DFT results

Calculations on MoV₂O₈ in C2/m with the RPA on a reaction (on r2SCAN's orbitals, with some energies from r2SCAN) (remark: from its rivals) yield a mean voltage with Li down to 0.05 V by the RPA of 1.62 V.